Simulation summary

MACE-MPA-0+D3(BJ) (machine-learned potential) gives monoclinic GeIn2O7Si (Cm, no. 8) a volume of the conventional unit cell of 279.6 Å³ and a number of formula units Z of 2. MACE-MPA-0+D3(BJ) (machine-learned potential) gives orthorhombic AlLaO3 (Imma, no. 74) a conventional cell volume (20 atoms) of 218.9 Å³. HSE06 predicts that orthorhombic CaCuIrLa (Amm2, no. 38) has a cell volume of 190.7 Å³ and a number of atoms in the cell of 8. r2SCAN predicts that Ba11W4O23 (P1) has a unit-cell volume (Z = 2) of 1307 Å³ and a volume per atom of 17.20 Å³. r²SCAN+rVV10 predicts that NaTlB2S6 (P1) has a unit-cell volume (Z = 1) of 208.8 Å³. r2SCAN gives orthorhombic OOsSc3 (Cmcm, no. 63) a unit cell volume of 320.4 Å³ and a number of atoms in the cell of 20. r2SCAN predicts that cubic La4Rh3 (I-43d, no. 220) has a unit-cell volume of 726.3 Å³ and a number of formula units Z of 4. PET-MAD-S 1.6 (machine-learned potential) gives orthorhombic Nb2PdPt5 (C222, no. 21) a cell volume V of 249.6 Å³, a number of atoms in the cell of 16 and a volume per atom of 15.60 Å³.